Calculated properties

Q: What does r2SCAN+rVV10 give for Cs2Cd3Cl8 in C2/m, #12?
A: The formation energy per atom is -1.7 eV/atom.

Task: estimate the r²SCAN result for MgTaNiIr in F-43m, #216.
Answer: mean atomic volume 15 Å³ per atom

Task: estimate the r²SCAN result for SrB6O10 in P21.
Answer: ρ 3.77 g/cm^3, signed distance to the hull of all other phases (positive above) 12 meV atom⁻¹ and cohesive energy per atom 6.69 eV/atom

Q: What does r2SCAN shifted to the HSE06 gap with spin–orbit coupling give for WMo2Te2Se4 in P3m1, #156?
A: The calculated onset energy in excess of the band gap Eg is 0.71 eV, the direct absorption edge (α = 10 μm⁻¹) is 1.74 eV, the direct-transition absorption coefficient α(589 nm) is 19 per μm and the ideal solar cell efficiency η (thickness L = 0.5 μm, direct absorption) is 9.9 %.

In experiments on Au (Fm-3m), the plasma energy is 9.03 eV and the electron–phonon coupling constant is 0.13 (femtosecond pump-probe reflectivity).
Q: What does PBEsol with spin–orbit coupling give for Au in Fm-3m?
A: The Drude plasma frequency is 8.6 eV, the RMS Fermi speed is 1.27 ×10⁶ m/s, the total DOS at the Fermi level (both spins) is 0.30 per eV per atom, the λe-ph is 0.19, the λtr is 0.19 and the phonon energy at which the cumulative transport electron-phonon coupling reaches half its total is 9.0 meV.

Q: What does r²SCAN give for CaRuSi3 in I4mm, #107?
A: The ruthenium 4d occupation number per atom is 7.7, the occupied Ru 4d band center relative to the Fermi level is -2.73 eV, the silicon 3p occupation number per atom is 2.8 and the occupied Si 3p band center relative to the Fermi level is -3.73 eV.

Task: estimate the PBEsol result for S substituting for O (site 1 of 3) in Sr2MgMoO6 in P-1 (1 in 24).
Answer: lattice parameter along the a axis 5.633 Å, lattice constant b 5.660 Å, c-axis lattice parameter 5.574 Å, ⟨d⟩ from the doped site to its 2 NNs 2.346 Å and change in average atomic volume 3.802 %

Task: estimate the r2SCAN+rVV10 with HSE06 band edges result for V_I in C10H14Cu2I2N4Se2 in P21/c, #14 (chemical potential limit: equilibrium with host decomposition phases).
Answer: ΔEf(q = +1) with the Fermi energy at the VBM 0.03 eV, ΔEf(q = 0) with the Fermi energy at the VBM 2.03 eV and ΔEf(q = -1) with the Fermi energy at the VBM 4.51 eV